1. In2Cu5S7 (C2): r2SCAN nearest neighbours (Cu–S) 2.26 Å, nearest neighbours (In–S) 2.47 Å
2. Pt5HfP (P4/mmm): time-dependent r²SCAN main peak of electron energy loss by TDDFT 27.2 eV
3. α-Ga2O3(0001) contacted by ZrAg: r²SCAN with HSE06 band edges (remark: this method failed its lab check) electron barrier -0.19 eV, hole barrier 4.82 eV
4. RuIr (P-6m2), (11-20) surface, 6.8 Å film: GAM (remark: doubtful: it includes the strain energy of another functional's geometry) surface energy 3.36 J/m2
5. alpha-bismuth niobate, electrons as charge carriers: r²SCAN+SOC Seebeck coefficient at 300 K (doping 1e+18 per cm³) -654 μV/K, Seebeck coefficient at 300 K (doping 1e+19 per cm³) -457 μV/K, Seebeck coefficient at 300 K (doping 1e+20 per cm³) -269 μV/K, Seebeck coefficient at 300 K (doping 1e+21 per cm³) -112 μV/K
6. BaAl2Ge2 (I4/mmm): r2SCAN colour CIELAB (L*) 74, colour CIELAB (a*) -2, colour CIELAB (b*) -5, colour CIELAB (C*) 5
7. Sc5Ge3 (I4/mcm): r2SCAN volume 20.2 Å³/atom
8. GaY3N2 (P6_3/mmc): r2SCAN shear modulus 75 GPa, Young's modulus 183 GPa
9. Ti6Cd2LiC3 (Cm): AM05 (remark: doubtful: it includes the strain energy of another functional's geometry) formation energy -0.52 eV/atom
10. BaGeMoO5 (C2/c): r²SCAN+U mean Bader charge (Ba) 1.63 e, mean Bader charge (Ge) 2.44 e, mean Bader charge (Mo) 2.38 e, mean Bader charge (O) -1.29 e
11. Zr2S3 (C2/m), -2.25% uniaxial strain along [100]: AM05 density of states within about 0.2 eV of the Fermi level 0.463 states/eV per atom
12. LuNaSiO4 (Pnma): r2SCAN distance to the next valence band 0.00 eV
13. Cd4Te3Se (R3m), Te on Se's site, in the growth that favours it most: r²SCAN+rVV10 with HSE06 band edges (remark: Its formation energy is below zero at every Fermi level, so either the crystal takes up this defect in bulk, or a competing phase that would limit it isn't listed) formation energy with Fermi level in mid gap -0.11 eV
14. SnFeLaCaO6 (Pc): r²SCAN+U nearest neighbours (Fe–O) 2.02 Å, nearest neighbours (Sn–O) 2.06 Å, nearest neighbours (Ca–O) 2.36 Å, nearest neighbours (La–O) 2.39 Å
15. ScBiSr2O6 (P2_1/c): r2SCAN bulk over shear modulus 1.82, longitudinal sound speed 6.22 km/s, transverse sound speed 3.50 km/s, mean sound speed 3.90 km/s, Debye temperature 484 K, minimum lattice thermal conductivity 1.3 W/(m K)
16. CdTbCsTe3 (Cmcm), at 300 K: r²SCAN+rVV10 median speed (heat carriers along the best direction) 1.1 km/s, median lifetime (heat carriers along the best direction) 12 ps
17. BeHgTe2 (I-42d): a search for surface states (r²SCAN+rVV10) (remark: may differ on a face or cut of like energy) calculated reach of empty surface states into the gap 0.00 eV, calculated reach of filled surface states into the gap 0.00 eV, calculated part of the gap that surface states fill 0.00 eV
18. bct tin (I4/mmm): r2SCAN field gradient Vzz (Sn) 1.38 ×10²¹ V/m², field gradient's asymmetry (Sn) 0.00
19. La2PdZn4Ga3 (P-4m2): r2SCAN electrons per atom (filled shells, La 5d) 2.3, band centre from the Fermi level (filled shells, La 5d) -2.29 eV, electrons per atom (filled shells, La 4f) 0.2, band centre from the Fermi level (filled shells, La 4f) -1.60 eV, electrons per atom (filled shells, Pd 4d) 9.4, band centre from the Fermi level (filled shells, Pd 4d) -3.08 eV
20. Ga4AuAg3La2 (P-4m2): r2SCAN absorption of a small sphere in water (400 to 700 nm) 25 μm²/μm³, absorption of a small sphere in water (700 to 1350 nm) 5.6 μm²/μm³
21. Sr2Ga2Al3 (C2/m): r2SCAN mean interband ε2 from 800 to 2500 nm 21
22. Al3FeHf3Ge2 (P-62m): r2SCAN nearest neighbours (Fe–Al) 2.49 Å, nearest neighbours (Hf–Fe) 2.60 Å, nearest neighbours (Al–Ge) 2.61 Å
23. Pt8Co (I4/mmm): r2SCAN elastic constant (C11) 387 GPa, elastic constant (C12) 173 GPa, elastic constant (C13) 220 GPa, elastic constant (C33) 341 GPa, elastic constant (C44) 108 GPa, elastic constant (C66) 65.3 GPa
24. Mo3Ta (Immm): r2SCAN states at Fermi level with spin-orbit coupling 0.43 per eV per atom